{"formula": "wurtz-stannite CdAg₂SiS₄", "xc": "r2SCAN", "slope of Eg(T) at room temperature from lattice expansion alone [meV/K]": -0.11, "implicit (lattice dilation) part of the zero-point bandgap correction [meV]": -17, "ΔEg(300 K) from thermal expansion (incl. zero-point) [meV]": -38}
{"formula": "FeYbLiF₆", "sg": "P1̄", "xc": "r²SCAN+U", "remark": "One structure of this formula that might lie lower, LiYbFeF6 (structure by analogy, a second form in space group P-31c, with 18 atoms in its primitive cell), went uncalculated, so the energy above the hull may be too low", "hull distance [meV per atom]": 37}
{"formula": "CuAu-I ordered In₀.₅Ga₀.₅As", "case": "Te replacing As neighboring S replacing As, atomically ordered alloy", "xc": "HSE06", "magnetic moment (q = +2) [μB]": 0}
{"formula": "CuEu₂S₃", "sg": "Pnma", "xc": "r2SCAN", "Cu-site Vzz [×10²¹ V/m²]": 1.37, "asymmetry parameter of the electric field gradient at Cu": 0.26, "magnitude of the Cu quadrupole coupling constant [MHz]": 7.30, "highest pure quadrupole resonance frequency of copper [MHz]": 3.69}
{"formula": "ScTi2VO6", "sg": "R3", "case": "R3 order with 25% unlike pairs", "xc": "PBEsol", "remark": "doubtful", "relative energy vs. the R3 ordering with 100% heteroatomic pairs [meV per atom]": -7.072}
{"formula": "Ca2Ni3PdP4", "sg": "P-4m2", "xc": "r2SCAN", "imaginary dielectric function ε2 (interband only) at 0.5 eV": 48, "imaginary dielectric function ε2 (interband only) at 0.75 eV": 37, "imaginary dielectric function ε2 (interband only) at 1 eV": 38, "imaginary dielectric function ε2 (interband only) at 1.25 eV": 25, "imaginary dielectric function ε2 (interband only) at 1.5 eV": 21, "imaginary dielectric function ε2 (interband only) at 2 eV": 12}
{"formula": "CaAs2Se4", "sg": "C2", "xc": "r2SCAN", "total magnetic moment per atom [μB per atom]": 0.00}
{"formula": "La2CoN3", "sg": "Immm", "xc": "r2SCAN", "partial DOS of La 5d states at EF per eV and La atom": 0.078, "partial DOS of La 4f states at EF per eV and La atom": 0.027, "partial DOS of Co 3d states at EF per eV and Co atom": 0.73, "partial DOS of N 2p states at EF per eV and N atom": 0.16}
{"formula": "FeZnBa₂O₆", "sg": "Fm3̄m", "xc": "r²SCAN+U", "imaginary dielectric function ε2 (interband only) at 3 eV": 7.0, "imaginary dielectric function ε2 (interband only) at 5 eV": 2.3}
{"formula": "Ca2Ir4GeSi3", "sg": "P-4m2", "xc": "r2SCAN", "volume-normalized absorption cross section of a small nanosphere in water (400–700 nm) [μm²/μm³]": 20, "volume-normalized absorption cross section of a small nanosphere in water (700–1350 nm) [μm²/μm³]": 5.7}
{"formula": "ordered Mg₀.₅Zn₀.₅Te", "sg": "Pna2₁", "xc": "r²SCAN+rVV10", "elastic tensor component C44 [GPa]": 14.9, "elastic tensor component C55 [GPa]": 14.1, "elastic tensor component C66 [GPa]": 17.1}
{"formula": "Sn₃CdCs₂Se₈", "sg": "P2₁2₁2₁", "case": "vacant Se site, Wyckoff site 4a, x = 0.03, y = 0.87, z = 0.46", "xc": "HSE06", "remark": "further charges may be stable", "(+2/0) thermodynamic transition level above the valence band edge [eV]": 0.36, "(+2/0) thermodynamic transition level below the conduction band edge [eV]": 1.65}
{"formula": "V3B4", "sg": "Immm", "xc": "r2SCAN", "electrical resistivity at 300 K [μΩ-cm]": 10.0}
{"formula": "SnGe3S2Se2", "sg": "R3m", "case": "-1% biaxial strain in the (0001) plane", "xc": "r2SCAN", "remark": "doubtful: it relaxed to a cell whose proportions differ from the given one's by over 8%", "calculated band gap [eV]": 0.10}
{"formula": "K₂SnN₆H₁₂", "sg": "R3̄", "xc": "HSE06", "calculated band gap [eV]": 3.84}
{"formula": "LiSr2Si3", "sg": "Fddd", "case": "holes", "xc": "r²SCAN with spin–orbit coupling", "remark": "The undoped crystal's own electrons and holes change the coefficient by 10 μV/K or more up to 10²⁰ per cm³ at 300 K, up to 10²⁰ at 600 K and up to 10²¹ at 900 K, and the second set's often at heavier doping and lower temperature too. Those values, of which some even have their sign reversed, hang on the gap, and on giving electrons and holes the same relaxation time. r2SCAN usually makes a gap too narrow. HSE06 gives these bands no gap", "Seebeck coefficient α for a doping density of 1e+18/cm³ at 900 K [uV/K]": -46, "Seebeck coefficient α for a doping density of 1e+19/cm³ at 900 K [uV/K]": -43, "Seebeck coefficient α for a doping density of 1e+20/cm³ at 900 K [uV/K]": -20, "Seebeck coefficient α for a doping density of 1e+21/cm³ at 900 K [uV/K]": 60}
{"formula": "In₂PbBr₆", "sg": "R3", "xc": "HSE06", "calculated band gap [eV]": 2.71}
{"formula": "NpBeBaN₃", "sg": "P1̄", "xc": "r2SCAN", "mean atoms-in-molecules (AIM) charge on Ba [e]": 1.45, "mean atoms-in-molecules (AIM) charge on Be [e]": 1.69, "mean atoms-in-molecules (AIM) charge on Np [e]": 2.23, "mean atoms-in-molecules (AIM) charge on N [e]": -1.79}
{"formula": "MnAsO₄·H₂O", "sg": "C2/c", "xc": "r²SCAN+U", "elastic tensor component C11 [GPa]": 125, "elastic tensor component C12 [GPa]": 67.2, "elastic tensor component C13 [GPa]": 38.5, "elastic tensor component C22 [GPa]": 111, "elastic tensor component C23 [GPa]": 34.6, "elastic tensor component C33 [GPa]": 91.7}
{"formula": "LaAu4In", "sg": "F-43m", "xc": "r2SCAN", "CIELAB lightness L*": 82, "CIELAB a*": 3, "CIE 1976 b* coordinate": 1, "chroma in the CIE L*a*b* colour space": 3}
{"formula": "Np₂SrLiO₈", "sg": "C2/m", "xc": "r2SCAN", "nearest-neighbour bond length d(Np–O) [angstrom]": 1.87, "nearest-neighbour bond length d(Li–O) [angstrom]": 2.25, "nearest-neighbour bond length d(Sr–O) [angstrom]": 2.44}
{"formula": "ZnAuRu", "sg": "P4/nmm", "xc": "r2SCAN", "remark": "metallic, and in good metals electrons carry most of the heat", "bulk-to-shear modulus ratio": 3.30, "longitudinal speed of sound [km s⁻¹]": 4.22, "transverse elastic wave velocity vt [km s⁻¹]": 1.96, "vm [km s⁻¹]": 2.21, "Debye characteristic temperature [K]": 267, "theoretical minimum κL [W m⁻¹ K⁻¹]": 0.75}
{"formula": "LaSb₅O₁₂", "sg": "R3̄m", "case": "vacant O site, Wyckoff site 18h, x = 0.13, y = 0.87, z = 0.72", "xc": "r²SCAN with HSE06 band edges", "remark": "further charges may be stable", "emission FWHM at room temperature for electron capture in charge state +2 [eV]": 0.66}
{"formula": "non-crystalline O₀.₄₅₄₅Si₀.₃₆₃₆N₀.₁₈₁₈", "case": "C replacing O, average over sites", "xc": "HSE06", "remark": "this method failed its lab check in oxides; a learned potential made the glass; HSE06 spreads holes too much in silica", "effective correlation energy U for charge state +1 [eV]": 1.12, "effective correlation energy U for charge state 0 [eV]": 1.03, "effective correlation energy U for charge state -1 [eV]": 1.24}
{"formula": "Ga₃NiCa", "sg": "I4mm", "xc": "r2SCAN", "partial DOS of Ca 3d states at EF per eV and Ca atom": 0.36, "partial DOS of Ni 3d states at EF per eV and Ni atom": 0.54, "partial DOS of Ga 4s states at EF per eV and Ga atom": 0.049, "partial DOS of Ga 4p states at EF per eV and Ga atom": 0.35}
{"formula": "Ru₂BiO₇", "sg": "I2₁2₁2₁", "xc": "r2SCAN", "slope of ln(magnetic moment) vs. ln(volume)": 0.87, "bulk modulus under hydrostatic loading [GPa]": 117}
{"formula": "WMoSe4", "sg": "P-3m1", "xc": "r²SCAN with spin–orbit coupling", "remark": "The undoped crystal's own electrons and holes change the coefficient by 10 μV/K or more up to 10¹⁸ per cm³ at 900 K, and the second set's often at heavier doping and lower temperature too. Those values hang on the gap, and on giving electrons and holes the same relaxation time. r2SCAN usually makes a gap too narrow. HSE06 gives these bands a gap of 1.31 eV", "relaxation-time-normalized electrical conductivity of the undoped crystal at 600 K [×10¹⁸ per Ω m s]": 0.00073, "relaxation-time-normalized electrical conductivity of the undoped crystal at 900 K [×10¹⁸ per Ω m s]": 0.029}
{"formula": "Bi₂MnTe₄ (manganese bismuth telluride)", "sg": "R3̄m", "case": "(0001) facet, Te-terminated, with Bi beneath", "xc": "r²SCAN+rVV10", "local magnetic moment of the topmost Mn atoms [μB]": 4.47}
{"formula": "BiMg₂N", "sg": "R3̄m", "xc": "r2SCAN", "imaginary dielectric function ε2 (interband only) at 0.5 eV": 0.10, "imaginary dielectric function ε2 (interband only) at 0.75 eV": 0.71, "imaginary dielectric function ε2 (interband only) at 1 eV": 2.0, "imaginary dielectric function ε2 (interband only) at 1.25 eV": 2.2, "imaginary dielectric function ε2 (interband only) at 1.5 eV": 1.6, "imaginary dielectric function ε2 (interband only) at 2 eV": 1.5}
{"formula": "Pd₂AgSe₄", "sg": "Fd3̄m", "xc": "r2SCAN", "nearest-neighbour bond length d(Pd–Se) [angstrom]": 2.54, "nearest-neighbour bond length d(Ag–Se) [angstrom]": 2.60}
{"formula": "Hf2Pd2Ag2InAl", "sg": "P-4m2", "xc": "r2SCAN", "V/N [Å3/atom]": 17.5}
{"formula": "Al₈Mn₄Dy", "sg": "I4/mmm", "xc": "r2SCAN", "heat of formation [eV atom⁻¹]": -0.37}